Calculations on FrNbCl6 (C2/c) with r2SCAN+rVV10 yield a conduction-band effective mass of 4.90 m_0.
Calculations on Ti2Pt2PbSi (P-4m2) with vdW-DF-C09 (remark: doubtful) yield a conduction-band effective mass of 1.05 m_0.
With r2SCAN+rVV10, we obtain for TlBiCu2Cl6 (R-3) a conduction-band effective mass of 0.71 m_0.
Calculations on BeIn2Cl4 (I-42m) with r2SCAN+rVV10 yield a conduction-band effective mass of 0.07 m_0.
Calculations on Mg2ZrO4 (C2/m) with r2SCAN yield a conduction-band effective mass of 0.85 m_0.
With r2SCAN, we obtain for BaReO4F (C2/m) a conduction-band effective mass of 3.40 m_0.
Calculations on Y6WS12 (R-3) ((0001)-plane biaxial strain: -1.6%) with PBEsol yield a conduction-band effective mass of 0.64 m_0.
Calculations on Cs3Y(PO4)2 (P2_1) with r2SCAN yield a conduction-band effective mass of 0.52 m_0.
Calculations on Ba6Er2Ga4O15 (P2/c) with r2SCAN yield a conduction-band effective mass of 0.49 m_0.
With r2SCAN+U, we obtain for ZnFeGeO4 (P4_122) a conduction-band effective mass of 0.32 m_0.
With r2SCAN+rVV10, we obtain for C8H21Cl2NOPdS2 (P-1) a conduction-band effective mass of 32.00 m_0.
With rVV10, we obtain for Ca3In3S3ICl2 (Cm) (remark: doubtful) a conduction-band effective mass of 1.11 m_0.
Calculations on ZrS3 (zirconium trisulfide) (P2_1/m) (+2.25% shear deformation between [001] and [010]) with SCAN+rVV10 yield a conduction-band effective mass of 0.77 m_0.
With r2SCAN+rVV10, we obtain for SrBiSe3 (C2/m) a conduction-band effective mass of 0.23 m_0.
With SCAN+rVV10, we obtain for ordered Ba0.75Ca0.25Se (Cmmm) (remark: doubtful) a conduction-band effective mass of 0.42 m_0.
Calculations on C32H34N2O2S2 (P-1) (under 3 GPa pressure) with SCC-DFTB+LJ (tight binding) (remark: doubtful) yield a conduction-band effective mass of 5.98 m_0.
With HSE06, we obtain for KMgSbBr2Cl4 (C2) a conduction-band effective mass of 1.16 m_0.
Calculations on Na6GaP3 (P-1) with r2SCAN yield a conduction-band effective mass of 0.25 m_0.
Calculations on Sn3O4 (tritin tetroxide) (P2_1/c) (+0.75% [001] uniaxial strain) with rev-vdW-DF2 yield a conduction-band effective mass of 0.59 m_0.
Calculations on BaAu2SiSe4 (I222) with BLYP yield a conduction-band effective mass of 0.28 m_0.
Calculations on CuAl3As2S2 (P-4m2) with PBEsol yield a conduction-band effective mass of 0.20 m_0.
Calculations on LiHfNO (Pmmn) with PBEsol yield a conduction-band effective mass of 0.57 m_0.
With r2SCAN+rVV10, we obtain for C11H14ClNO3S (P-1) a conduction-band effective mass of 8.20 m_0.
Calculations on C8O4S2 (Pnnm) (at the lattice parameters of C8O4Se2) with r2SCAN+D3(BJ) (remark: doubtful) yield a conduction-band effective mass of 2.94 m_0.
With r2SCAN+rVV10, we obtain for C8H12CoN2O4S (Pmc2_1) a conduction-band effective mass of 33.00 m_0.
Calculations on Sr3RhC3P2N (Pm) with HSE06 yield a conduction-band effective mass of 1.94 m_0.
Calculations on Bi3IrO7 (P-1) with HSE06 yield a conduction-band effective mass of 0.46 m_0.
With r2SCAN, we obtain for TlIr(SO4)2 (P-3) a conduction-band effective mass of 7.80 m_0.
With MS-PBEl, we obtain for Fr4Mg2Se3S (Cm) a conduction-band effective mass of 0.25 m_0.
With r2SCAN+rVV10, we obtain for Rb2CeU2Se6 (C2/m) a conduction-band effective mass of 1.70 m_0.
With r2SCAN+rVV10, we obtain for FrAgCu2Cl4 (I222) a conduction-band effective mass of 0.58 m_0.
With GLLB-SC, we obtain for carbon dioxide-III a conduction-band effective mass of 0.76 m_0.